r2SCAN+rVV10 run on monoclinic Fr₂(OH)Br (space group P2₁/m) finished: NN O–H separation = 0.97 angstrom, NN Fr–O separation = 2.89 angstrom, NN H–Br separation = 3.28 angstrom
HSE06 run on Zr₂Al₂O₇ glass, H substituting for O (remark: this method failed its lab check; a learned potential made the glass; the carrier often lies away from the defect) finished: σ of ε(+1/0) − E_VBM over sites = 0.09 eV, σ of ε(0/-1) − E_VBM over sites = 0.32 eV, σ of ε(+1/-1) − E_VBM over sites = 0.20 eV
rev-vdW-DF2 run on PICl6 (space group P-421m), at 2 GPa finished: V/N = 26.5 Å^3/atom
r²SCAN run on rhombohedral Cs₂Cd(SeO₃)₂ (space group R-3m) finished: electric field gradient (EFG) Vzz at cesium nuclei = -1.53 ×10²¹ V/m², asymmetry parameter of the electric field gradient at Cs = 0.00, abs(CQ) for Cs = 0.127 MHz, highest Cs NQR frequency = 0.027 MHz, electric field gradient (EFG) Vzz at cadmium nuclei = -0.76 ×10²¹ V/m², asymmetry parameter of the electric field gradient at Cd = 0.00
r²SCAN run on orthorhombic Y₃O₄Br (space group Cmcm) finished: energy separation ΔE to the next valence band = 0.00 eV
MACE-MPA-0 (machine-learned potential) run on LaIr3Ni2 (space group P6/mmm) finished: E_f = -0.41 eV/atom
r²SCAN run on NpOS (space group P4/nmm) finished: real part of the dielectric function at 633 nm = 8.0, absorptive part ε2 of the complex permittivity for 633 nm light = 5.7
r²SCAN run on bonattite (CuSO₄·3H₂O) finished: C11 = 58.5 GPa, C12 = 30.4 GPa, C13 = 37.4 GPa, C22 = 61.2 GPa, C23 = 26.5 GPa, C33 = 118 GPa
r2SCAN+rVV10 run on Sb-S-Te glass (37 at.% S and 16 at.% Te, balance Sb) (remark: a learned potential made the glass) finished: mass density = 4.890 g/cc, elastic modulus (E) = 20.529 GPa, mean coordination number = 2.563, average distance between bonded atoms = 2.655 angstrom, energy of formation = -0.104 eV/atom
r2SCAN+U run on trigonal cesium manganese plutonium chloride (CsMnPuCl₆) (space group P312) finished: V/N = 35.6 Å^3/atom
r2SCAN+U+rVV10 run on rhombohedral molybdenum dioxide (MoO₂) (space group R3m), for T = 600 K finished: median MFP of heat-carrying phonons = 53 nm, median phonon group velocity (heat-carrying modes) = 4.9 km s⁻¹, median phonon scattering time for heat-carrying modes = 8.9 ps
r²SCAN run on tetragonal intermetallic MgPd₅In₄ (space group P4/mmm) finished: resistivity × MFP, worst axis = 12.4 ×10⁻¹⁶ Ω m²
r2SCAN with spin–orbit coupling run on tetragonal intermetallic Mg₄VRh₅ (space group P4/mmm) finished: orbital contribution to the V magnetic moment with spins oriented along the c axis = -0.002 μ_B, orbital moment of V for a-axis magnetisation = 0.006 μ_B
r2SCAN+rVV10 run on triclinic TaPCl₁₀ (space group P-1) finished: ΔE_hull = 0.0 meV/atom, cohesive energy = 3.38 eV/atom, ρ = 3.04 g/cc, DFT+SOC formation energy = -1.292 eV/atom
HSE06 run on tetragonal Cu₂AlBS₄ (space group I-4), Gd substituting for Cu, Wyck. 2c, x/a = 0, y/b = 0.5, z/c = 0.25 (remark: 4f levels left out) finished: ε(2+/1+) − Ev = 1.54 eV, Ec − ε(2+/1+) = 1.46 eV, ε(1+/0) − Ev = 2.27 eV, Ec − ε(1+/0) = 0.74 eV, ε(0/1-) − Ev = 2.76 eV, Ec − ε(0/1-) = 0.25 eV
r²SCAN run on MgPt2Si2 (space group C2/m) (remark: metallic, and in good metals electrons carry most of the heat) finished: electronic thermal conductivity from the Wiedemann–Franz law at room temperature = 31 W m-1 K-1, ratio of bulk modulus to shear modulus = 2.46, longitudinal wave velocity = 4.89 km s⁻¹, shear sound velocity = 2.51 km s⁻¹, average acoustic velocity = 2.81 km s⁻¹, characteristic Debye temperature Θ = 329 K, glass limit of κ_lat = 0.85 W m-1 K-1
r²SCAN run on orthorhombic intermetallic MnAu₂Zn₃ (space group Cmmm) finished: ⟨q_Bader⟩(Mn) = 0.74 e, ⟨q_Bader⟩(Au) = -0.83 e, ⟨q_Bader⟩(Zn) = 0.30 e
r2SCAN+U+rVV10 run on Ra2VCl6 (space group P21/c) finished: ΔE_hull = 0.0 meV/atom, ρ = 5.01 g/cc, DFT+SOC formation energy = -2.471 eV/atom
r²SCAN run on Rh5Pt3 (space group Cmmm) finished: real part of the dielectric function at 633 nm = -31, absorptive part ε2 of the complex permittivity for 633 nm light = 28
r2SCAN+rVV10 run on triclinic C₁₄H₁₂F₂N₂O₃ (space group P-1) finished: average Bader volume per C atom = 10.0 Å^3, average Bader volume per H atom = 5.2 Å^3, average Bader volume per O atom = 17.1 Å^3, average Bader volume per N atom = 13.0 Å^3, average Bader volume per F atom = 15.2 Å^3
r²SCAN run on tetragonal intermetallic Ca₂MgZn₄Ga₃ (space group P-4m2) finished: real part of the dielectric function at 633 nm = 1.4, absorptive part ε2 of the complex permittivity for 633 nm light = 13
r2SCAN+rVV10 run on trigonal rubidium chromium vanadium chloride (RbCrVCl₆) (space group P312) (remark: doubtful) finished: me* = 4.84 m_e
r2SCAN+U run on triclinic lithium nickel manganese oxide (Li₃NiMn₃O₈) (space group P-1) finished: V/N = 9.4 Å^3/atom
r2SCAN+rVV10 run on orthorhombic potassium tantalum sulfide (K₃TaS₄) (space group Pnma) (remark: without LO-TO splitting) finished: highest Γ-point phonon frequency = 450 cm⁻¹